monoclinic NH4H2PO3 (P21/c) / r2SCAN+rVV10 / number of 2p electrons per oxygen atom in filled states: 5.0 / normalized first moment of the occupied O 2p projected density of states about the VBM: -2.16 eV